DFT results

r2SCAN gives Zn5TeSe4 (space group I-4m2) a bulk modulus B of 62 GPa.
r2SCAN predicts that monoclinic Er2CuB4O10 (space group P21/c) has a bulk modulus B of 209 GPa.
r2SCAN predicts that monoclinic BaIn2Si3O10 (space group P21/m) has a bulk modulus B of 120 GPa.
r2SCAN predicts that orthorhombic K3AuGe4 (space group Pmmn) has a bulk modulus B of 22 GPa.
r2SCAN gives orthorhombic Co2Pt (space group Cmcm) a bulk modulus B of 231 GPa.
r2SCAN gives triclinic (NO2)Zr6(SO4)5F15 (space group P1) a bulk modulus B of 18 GPa.
r2SCAN gives orthorhombic La2RhIrGe2 (space group Pmc21) a bulk modulus B of 107 GPa.
r2SCAN gives orthorhombic IrF4 (space group Fdd2) a bulk modulus B of 42 GPa.